K₃NaMgTeO₆ (space group C2) by r²SCAN → unit cell volume 326.4 Å³, number of atoms in the cell 24, volume per atom 13.60 Å³
FeCoBe₆ (space group Fm3̄m) by r²SCAN → unit cell volume (Z = 4) 273.6 Å³
LaY₂Ni₂Au₂ (space group P1̄) by r²SCAN → unit cell volume 307.3 Å³, number of formula units Z 2
Ti₂CCl₂ (space group P3̄m1) by r²SCAN → cell volume (Z = 1) 80.15 Å³, volume per atom 16.03 Å³
La₂GaAl₂Sn (space group Imm2) by GGA-PBEsol → conventional cell volume (Z = 2) 297.2 Å³
Na₆ZnSb₂ (space group C2/m) by GGA-PBE → volume of the unit cell 516.6 Å³, number of formula units Z 2, volume per atom 28.70 Å³
Hg₃Se₂Te (space group Cm) by r2SCANh → unit-cell volume 374.1 Å³, number of atoms in the cell 12
Pr₃P₂ (space group C2/m) by r2SCAN+D4 → conventional cell volume 608.2 Å³, number of atoms in the cell 20, volume per atom 30.41 Å³